Simulation summary

| formula | symmetry | method | magnetic moment [μB/formula unit] |
|---|---|---|---|
| Nb6I13F | Aea2 | r2SCAN+rVV10 | 0.00 |